Simulation summary

We ran r²SCAN on Pt2SnGeO2 (Pc) (1 + 1 superlattice) and found that its volume is 15 Å³ per atom. When electrons in Mg3Se2S (Cc) is calculated with HSE06+SOC, the highest power factor over relaxation time (with a coefficient of at least 100 microvolt per K, 300 K) is 2.0 ×10¹⁰ W/(m K² s) and the highest power factor over relaxation time (with a coefficient of at least 100 microvolt per K, 600 K) is 5.5 ×10¹⁰ W/(m K² s).